Calculated properties

compound  space group  system  measured  functional  remark  E_f [eV/atom]
monoclinic Sr2EuReO6  No. 14  -  -  DFT-r2SCAN  -  -2.74
BaYPd2As2  P-3m1  -  -  DFT-r2SCAN  -  -1.21
orthorhombic YAu2Al5  No. 71  -  -  DFT-r2SCAN  -  -0.51
tetragonal CaIr2GaGe  No. 129  -  -  DFT-r2SCAN  -  -0.73
monoclinic Pt2P3N  No. 4  -  -  LAK  doubtful: it includes the strain energy of another functional's geometry  -0.42
orthorhombic CuZnRuO4  No. 74  -  -  DFT-r2SCAN  -  -1.15
Pb2MnO4  P-421c  -  -  revTPSS  -  -1.41
K2NaBi  F-43m  -  -  WC  -  -0.39
WPt5  Amm2  -  -  DFT-PBEsol  -  -0.15
rhombohedral BaAu2Si  No. 160  -  -  vdW-DF2  doubtful: it includes the strain energy of another functional's geometry  -0.31
Ti2NbCN2  Imm2  -  -  DFT-PBEsol  -  -1.43
Bi6MoO12  R-3  -  -  DFT-r2SCAN  -  -1.48
Al2S3  R-3c  -  Al2S3 (P61): formation enthalpy -724 kJ/mol (single crystal, 298 K)  DFT-HSE06  -  -1.17
rhombohedral BaNi3  No. 166  -  -  r²SCAN+rVV10  -  0.04
orthorhombic Mg2HgSTe2  No. 44  -  -  DFT-PBEsol  -  -0.67
tetragonal La2MgIn8  No. 123  -  -  DFT-r2SCAN  -  -0.44
monoclinic Li2PbSnS2Se2  No. 3  P2 order with 44% unlike pairs  -  AM05  doubtful: it includes the strain energy of another functional's geometry  -0.74
AuTaSbS5  P-1  -  -  r²SCAN+rVV10  -  -0.53
Ba5In5O12  P-1  -  -  DFT-r2SCAN  -  -2.22
monoclinic La4N2O3  No. 12  -  -  DFT-PBEsol  -  -2.49
MoPtSi  Cmmm  -  -  optB88-vdW  doubtful: it includes the strain energy of another functional's geometry  -0.15
monoclinic TaSbO5  No. 11  -  -  DFT-r2SCAN  -  -2.12
NbCoC  P4/mmm  -  -  DFT-r2SCAN  -  -0.21
orthorhombic Ba2SnO4  No. 70  -  -  DFT-r2SCAN  -  -2.52